Simulation summary

- ordered Mg$_{0.5}$Cd$_{0.5}$Se (P$\bar{4}$m2): r2SCAN+rVV10 electric field gradient V$_{zz}$ at Mg 0.23 ×10²¹ V/m², EFG asymmetry parameter η at the Mg site 0.00, magnitude of C$_{Q}$(Mg) 1.13 MHz, highest Mg NQR frequency 0.338 MHz, electric field gradient V$_{zz}$ at Cd -1.05 ×10²¹ V/m², EFG asymmetry parameter η at the Cd site 0.00
- Ag$_{2}$FeO$_{4}$ (Fddd): r2SCAN+U magnitude of C$_{Q}$(O) 6.16 MHz, highest O NQR frequency 1.76 MHz
- Al$_{3}$Sc(111) bonded to TiSi(110): r2SCAN+rVV10 work of separation 2.28 J/m^2, metal–substrate work of adhesion W$_{a}$ (not exceeding 2σ_metal) 2.28 J/m^2, Young's contact angle 59 °, equilibrium interface separation d$_{eq}$ 1.89 Å
- zirconium monosilicide (ZrSi) (Fm$\bar{3}$m): r2SCAN-L N(E) within ~0.2 eV of E$_{F}$ 0.233 states/eV per atom, average v$_{F}$ 4.455 10⁵ m/s, total energy with respect to the Cmcm structure 182.6 meV per atom
- NbCrPt$_{2}$ (P4/mmm): r2SCAN meta-GGA imaginary dielectric function ε$_{2}$ (interband only) at 3 eV 29, imaginary dielectric function ε$_{2}$ (interband only) at 5 eV 9.6
- TiRuGe (P$\bar{6}$m2): TPSS N(E) within ~0.2 eV of E$_{F}$ 0.929 states/eV per atom, average v$_{F}$ 3.504 10⁵ m/s
- Zn(0001) bonded to Y$_{2}$O$_{3}$(110): r2SCAN+rVV10 with HSE06 band edges φ$_{Bn}$ 2.13 eV
- V$_{2}$Ru$_{3}$Zn (P4/mmm): r2SCAN meta-GGA cell volume per atom 13.4 Å³ per atom
- YLuZr$_{6}$Cu$_{4}$ (I4mm): DFT (PBEsol) N(E) within ~0.4 eV of E$_{F}$ 0.846 states/eV per atom, isotropic shear modulus μ (Hill approximation) 43.87 GPa, VRH-averaged elastic modulus E 114.8 GPa, elastic constant C$_{11}$ 143.0 GPa, elastic constant C$_{12}$ 73.88 GPa, elastic constant C$_{13}$ 81.04 GPa
- La$_{2}$Te$_{2}$S (Cmc2$_{1}$), holes: r2SCAN+SOC thermoelectric power (TEP) at 600 K with doping of 1e+18 per cubic centimetre 675 μV K⁻¹, thermoelectric power (TEP) at 600 K with doping of 1e+19 per cubic centimetre 477 μV K⁻¹, thermoelectric power (TEP) at 600 K with doping of 1e+20 per cubic centimetre 285 μV K⁻¹, thermoelectric power (TEP) at 600 K with doping of 1e+21 per cubic centimetre 120 μV K⁻¹
- Cs$_{3}$Tb$_{2}$DyS$_{6}$ (C2/m): r2SCAN+rVV10 with HSE06 band edges p-type pinning energy E$_{pin}$(p) − E$_{VBM}$ -0.23 eV, n-type doping limit below the CBM -1.02 eV
- Ag$_{2}$Zn$_{3}$F$_{8}$ (C2/m), $\mathrm{H_{i}}$, under the most favorable growth conditions for the defect: r2SCAN with HSE06 band edges defect formation energy at the valence band maximum (q = +1) -0.77 eV, defect formation energy at the valence band maximum (q = 0) 2.46 eV, defect formation energy at the valence band maximum (q = -1) 5.04 eV
- monoclinic HfO$_{2}$(11$\bar{1}$)/Sr$_{3}$SiO$_{5}$(101) heterointerface: r2SCAN+rVV10 with HSE06 band edges valence band offset (film relative to the substrate) -0.231 eV, conduction band offset (film relative to the substrate) -0.177 eV
- CrPd$_{5}$Cu$_{4}$ (P4/mmm): r2SCAN meta-GGA largest on-site spin moment (sphere-integrated) 3.32 Bohr magnetons
- La2MgIr2Al (Ibam): r2SCAN meta-GGA (remark: metallic, and in good metals electrons carry most of the heat) K/G 3.62, longitudinal sound velocity 3.52 km s⁻¹, v$_{t}$ 1.58 km s⁻¹, Debye-averaged speed of sound 1.78 km s⁻¹, Debye temperature 189 K, κ$_{L}$,min 0.47 W m-1 K-1
- LaYAgZn (F$\bar{4}$3m): r2SCAN meta-GGA softest optical mode frequency at q = 0 (negative if unstable) 73.49 1/cm